DFT results

| Crystal | Space group | Functional | Result |
|---|---|---|---|
| Hg₂Cd₃S₄Se | R3m | PET-MAD-S 1.6 (machine-learned potential) | unit cell volume (hexagonal axes) 790.3 Å³; number of atoms in the cell 30 |
| WMoO₆ (tungsten molybdenum oxide) | Amm2 | rev-vdW-DF2 | conventional cell volume 203.7 Å³; number of atoms in the cell 16; volume per atom 12.73 Å³ |
| Hf₂Ta₃WC₆ (hafnium tantalum tungsten carbide) | C2 | SevenNet-l3i5 (machine-learned potential) | volume of the unit cell 277.1 Å³; number of atoms in the cell 24 |
| LaLuAl₂O₆ (lanthanum lutetium aluminum oxide) | P3̄m1 | revTPSS | unit cell volume 122.1 Å³; number of atoms in the cell 10; volume per atom 12.21 Å³ |
| Rb₂ZnFe₂Te₄ (rubidium zinc iron telluride) | Ibam | r2SCAN+rVV10 | cell volume 1110 Å³; number of formula units Z 4; volume per atom 30.83 Å³ |
| NiPTe | P3m1 | DFT-LDA | conventional cell volume 51.38 Å³; number of atoms in the cell 3 |
| intermetallic Cu₂Ag₃Zn₇ | P2/m | DFT (r2SCAN) | unit cell volume 177.7 Å³; number of atoms in the cell 12 |
| intermetallic CsKAu₂ | P4/mmm | DFT (r2SCAN) | volume of the conventional unit cell 140.9 Å³; number of formula units Z 1 |